First-principles data

According to GW (G₀W₀@r2SCAN), Mo3S5Se [R3] (on the lattice of Sn3S5Se) has a theoretical band gap of 0.95 eV.